Computed values

1. Ni8Pt6Ga (P-1): r2SCAN meta-GGA total DOS at the Fermi energy calculated with SOC 1.00 per eV per atom